Calculated properties

* 3R-MoSeS: r2SCAN+rVV10 molar heat capacity at constant volume at 50 K 10.5 J/(mol K), molar heat capacity at constant volume at 100 K 31.5 J/(mol K), molar heat capacity at constant volume at 200 K 56.7 J/(mol K), molar heat capacity at constant volume at 298 K 65.7 J/(mol K), molar heat capacity at constant volume at 600 K 72.3 J/(mol K), molar heat capacity at constant volume at 1000 K 73.8 J/(mol K)
* Ba2B2O5 (space group #14): r2SCAN molar heat capacity at constant volume at 50 K 42.3 J/(mol K), molar heat capacity at constant volume at 100 K 86.4 J/(mol K), molar heat capacity at constant volume at 200 K 127.8 J/(mol K), molar heat capacity at constant volume at 298 K 152.1 J/(mol K), molar heat capacity at constant volume at 600 K 192.6 J/(mol K), molar heat capacity at constant volume at 1000 K 210.6 J/(mol K)